Calculated properties

crystal & symmetry & functional & result \\
\hline
RuLa₂Ca₂ & P4/mmm & PET-OMat-S (machine-learned potential) & volume of the conventional unit cell (Z = 1) 178.4 Å³ \\
BaHfP2O8 & P-3m1 & r2SCAN & cell volume V 180.3 Å³; number of formula units Z 1 \\